WIr₂Zn (No. 123), 193Ir Mössbauer spectrum | r2SCAN | Ir Mössbauer isomer shift with respect to iridium metal: 0.30 mm/s
Zn₆InGa₆ (No. 71) | r2SCAN | formation energy per atom: 0.1 eV/atom
Al2PSb (R3m), at 2 GPa | PET-MAD-S 1.6 (machine-learned potential) | atomic volume: 24 Å³ per atom
SrMgAu (No. 62) | r2SCAN (remark: metallic, and in good metals electrons carry most of the heat) | B/G: 2.51 | longitudinal sound velocity: 3.22 km s⁻¹ | transverse acoustic velocity: 1.64 km s⁻¹ | average sound velocity: 1.84 km s⁻¹ | Debye temperature (Θ_D): 184 K | minimum phonon thermal conductivity: 0.41 W/mK
Cr₃PdB₃ (No. 63) | r2SCAN | Drude plasma energy ħΩ_p: 2.83 eV | rms band velocity at the Fermi level: 3.01 ×10⁵ m/s | ρλ: 19.1 ×10⁻¹⁶ Ω m² | lowest free-carrier plasma energy: 1.41 eV | largest intraband plasma frequency: 4.16 eV | ρ_0λ along the best axis: 9.20 ×10⁻¹⁶ Ω m²
vanadium sesquioxide (No. 45) | r²SCAN+U | specific heat at constant volume at 298 K: 0.616 J g⁻¹ K⁻¹
K₂C₄O₂S₂·2H₂O (No. 14) | HSE06 | calculated band gap: 2.0 eV
chromyl fluoride (No. 14) | r²SCAN+rVV10 | effective hole mass parallel to b: 16 m_e | effective mass of holes at 41° to the bc-plane normal: 20 m_e | hole effective mass at 41 degrees from the crystallographic c direction: 28 m_e
Y₂Ir₅P₂ (No. 123) | r2SCAN | formation energy per atom: -1.0 eV/atom
La₅Ta₂O₁₂ (No. 12), (001) surface plane | r2SCAN (remark: may be polar) | γ_surf: 0.9 J/m^2
Mg3BeZn2S6 (Cm) | PBEsol | atomic volume: 20 Å³ per atom
Au2AgIn2Sn (P-4m2), -2.25% biaxial strain in the (001) plane, other dimensions held | PBEsol | lowest optical phonon frequency at Γ (imaginary shown as negative): 39.69 cm^-1
Ti₂ZnB₂ (No. 187) | r²SCAN, with independent particles | imaginary part of the film's refractive index at 365 nm: 2.50 | Re(ñ) of the film at 365 nm: 2.73
Hf₅Co₃ (No. 193) | r2SCAN | spin polarization at the Fermi level: 1 %
MnW₂Cl₁₀ (No. 15) | r²SCAN+U+rVV10 | E_above_hull: 15 meV/atom | volumetric mass density: 4.01 g/cm^3
Mg3IrBi (Pmma) | r2SCAN | Fermi-level DOS including spin-orbit effects: 0.30 per eV per atom
ZrSbS4 (C2/m) | r²SCAN+rVV10 | average Bader charge of Zr: 2.17 e | average Bader charge of Sb: 1.51 e | average Bader charge of S: -0.92 e
AlAs₀.₃₇₅Sb₀.₆₂₅/CdS₀.₅Se₀.₄₃₇₅Te₀.₀₆₂₅ interface grown on InP(110) | HSE06 + spin-orbit coupling (remark: this method failed a lab check: barrier for electrons) | electron barrier from AlAs₀.₃₇₅Sb₀.₆₂₅ into CdS₀.₅Se₀.₄₃₇₅Te₀.₀₆₂₅: -0.928 eV
TiRhPtZn (I-4m2) | r2SCAN | calculated fundamental gap including spin–orbit effects: 0.00 eV
CoTeBr (R3m) | r²SCAN+rVV10 | formation energy per atom: -0.3 eV/atom
La₂FeZnO₆ (No. 148) | PBEsol | lowest optical phonon frequency at Γ (imaginary shown as negative): 56.83 cm^-1
Ti₅MnIr₆ (No. 10) | r2SCAN | mean atoms-in-molecules (AIM) basin volume for Ti: 8.8 Å3 | mean atoms-in-molecules (AIM) basin volume for Mn: 10.4 Å3 | mean atoms-in-molecules (AIM) basin volume for Ir: 20.4 Å3
La₁₂Co₅Au (No. 12) | r2SCAN | formation energy per atom: -0.1 eV/atom
Mn4Pd5Pt (C2/m) | r2SCAN | maximum integrated spin magnetization within an atomic sphere: 4.15 μ_B